Calculated properties

Within r2SCAN+rVV10, MgRe2N4 [Pnnm] is found to have a unit cell volume of 148.4 Å³, a number of atoms in the cell of 14 and a volume per atom of 10.60 Å³. Ag$_{2}$Zn [I4/mmm] was studied in PET-OMAD-S (machine-learned potential), where its conventional cell volume (Z = 2) equals 93.55 Å³. AlC$_{2}$Hf$_{3}$ MAX phase was studied in DFT-r2SCAN, where its volume of the unit cell (12 atoms) equals 182.9 Å³. NbRu$_{3}$TaTi [P4mm] was studied in DFT-r2SCAN, where its conventional cell volume (Z = 1) equals 92.12 Å³. Within PET-OMAD-S (machine-learned potential), GeHgS [Pmn2$_{1}$] is found to have a conventional cell volume (Z = 2) of 134.9 Å³. Within vdW-DF3-opt2, AgCu$_{4}$Zr [F-43m] is found to have a conventional cell volume (24 atoms) of 332.2 Å³ and a volume per atom of 13.84 Å³. Within DFT-PBEsol, Au$_{2}$CaPd$_{3}$ [R-3m] is found to have a cell volume (hexagonal axes) of 603.3 Å³, a number of atoms in the cell of 36 and a volume per atom of 16.76 Å³. Within rigid-ion Morse (force field), O$_{4}$SnZr [I-4m2] is found to have a volume of the unit cell (Z = 2) of 165.3 Å³ and a volume per atom of 13.77 Å³.